In experiments on K3WO3F3 (monoclinic, Cm), the band gap is 4.3 eV (298 K, minimum energy of interband transitions). Calculations on K₃WO₃F₃ (R3) with r2SCAN+D3(BJ) yield a computed smallest direct gap of 5.072 eV.
With r2SCAN+rVV10, we obtain for amorphous Ta87Zr13 oxide (remark: a learned potential made the glass; this method failed its lab check; its conductivities tend to be low) a Allen-Feldman thermal conductivity at 300 K of 0.693 W/(m K) and a thermal diffusivity at 300 K of 0.314 mm²/s.
With LAK, we obtain for ordered MgHf₀.₅Ti₀.₅O₃ (R3) (+1.5% uniaxial strain along [0001], other dimensions held) a computed band gap of 4.22 eV.
Calculations on Ba2RhAu (P21/m) with DFT-r2SCAN yield a states at the Fermi level per eV per atom of its element (Ba 5d) of 0.11, a states at the Fermi level per eV per atom of its element (Rh 4d) of 0.17 and a states at the Fermi level per eV per atom of its element (Au 5d) of 0.022.
Calculations on Sc₂PBr₂ (P3̄m1) with r2SCAN+rVV10 yield a daylight through a 10 nm film of 59 %, a width of hyperbolic range of 1.13 eV and a mean interband ε2 from 800 to 2500 nm of 0.15.
With DFT-HSE06, we obtain for MgCd3Zn6S10 (Pm) a mean distance from the Mg site to its 4 nearest neighbours of 2.423 Å.
Calculations on a-Ge₃₅S₉Sb₃₁Se₂₅ with r2SCAN with HSE06's shift (remark: a learned potential made the glass) yield a refractive index at 1550 nm of 4.348.
With r2SCAN+rVV10 with HSE06 band edges, we obtain for a rhombohedral KLaO₂(0001)/hexagonal BN(0001) heterostructure a valence offset (film less substrate) of 3.95 eV and a conduction offset (film less substrate) of 3.57 eV.
Calculations on Nb₂V₂C₃ (C2/m) with DFT-r2SCAN yield a lattice constant a of 10.39 Å, a lattice constant b of 3.073 Å, a lattice constant c of 5.218 Å, a density of 6.736 g/cm³, a mean distance to the nearest neighbour of 2.057 Å and a β of the conventional cell of 106.6 °.
With r2SCAN+rVV10, we obtain for C₁₇H₁₈O₃S (P1̄) an electrons per atom (filled shells, C 2p) of 2.8, a band centre from the valence band top (filled shells, C 2p) of -4.64 eV, an electrons per atom (filled shells, H 1s) of 0.7, a band centre from the valence band top (filled shells, H 1s) of -5.66 eV, an electrons per atom (filled shells, O 2p) of 4.5 and a band centre from the valence band top (filled shells, O 2p) of -3.53 eV.
With MACE-MPA-0 (machine-learned potential), we obtain for Mg₃Hg₃Se₅Te (P3m1) a volume of 30.1 Å³ per atom.
Calculations on MoPt2 (Cmcm) with DFT-r2SCAN yield a quadrupole coupling size (Mo) of 0.812 MHz.
With r2SCAN+rVV10, we obtain for C₂H₉N₉O (P1̄) a computed least direct gap of 4.47 eV.
With DFT-r2SCAN, we obtain for the (001) surface of celestine (SrSO4) (Pnma) (ending in O over O and Sr) a computed gap at face of 6.40 eV.
Calculations on Sr₃Ga₃Al₈ (Immm) with DFT-r2SCAN yield a resistivity times mean free path along worst axis of 20.8 ×10⁻¹⁶ Ω m².
Calculations on BaCaSn (Pnma) with HSE06 with spin–orbit coupling yield a undoped conductivity over relaxation time (c, 300 K) of 1.5e-05 ×10¹⁸ per Ω m s, a undoped conductivity over relaxation time (c, 600 K) of 0.011 ×10¹⁸ per Ω m s and a undoped conductivity over relaxation time (c, 900 K) of 0.12 ×10¹⁸ per Ω m s.
Calculations on the O self-interstitial in YVO₄ (Cmcm) with r2SCAN with HSE06 band edges yield a transition level above valence band (-1/-2) of 3.12 eV and a transition level below conduction band (-1/-2) of 1.76 eV.
When Ag on Ge is measured, the Schottky barrier for electrons is 0.56 eV (n-type, capacitance-voltage). Calculations on Ag/Ge(110) with r2SCAN with HSE06 band edges yield an electron barrier of 0.63 eV and a hole barrier of 0.02 eV.
With r2SCAN+rVV10, we obtain for Pd₃Te₈ (R3̄) a states at the Fermi level of 0.47 per eV per atom.
Calculations on the Ti 2p XPS peak of ordered Hf₀.₇₅Ti₀.₂₅N (Pm3̄m) (reference: titanium, in space group 194) with DFT-r2SCAN yield an initial state part of the shift of 1.14 eV.
With DFT-r2SCAN, we obtain for AlTaO₄ (Pnc2) an elastic constant (C11) of 414 GPa, an elastic constant (C12) of 170 GPa, an elastic constant (C13) of 105 GPa, an elastic constant (C22) of 391 GPa, an elastic constant (C23) of 180 GPa and an elastic constant (C33) of 324 GPa.
With DFT-r2SCAN, we obtain for Ba₃MnTa₄O₁₅ (P4/mbm) a slowest magnon speed of 1.7 km/s.
With DFT-HSE06, we obtain for a defect pair of a substitutional S atom and a substitutional Si atom in C (Fd3̄m) a transition level above valence band (+2/+1) of 2.53 eV, a transition level below conduction band (+2/+1) of 2.78 eV, a transition level above valence band (+1/0) of 3.37 eV, a transition level below conduction band (+1/0) of 1.93 eV, a transition level above valence band (0/-1) of 5.02 eV and a transition level below conduction band (0/-1) of 0.28 eV.
Calculations on PrScS₃ (Pnma) with r2SCAN shifted to the HSE06 gap yield a refractive index at long wavelengths of 2.60, an electronic permittivity of 6.75, a refractive index at 589 nm of 2.79, a birefringence at long wavelengths of 0.060, a birefringence at 589 nm of 0.083 and a Abbe number of 10.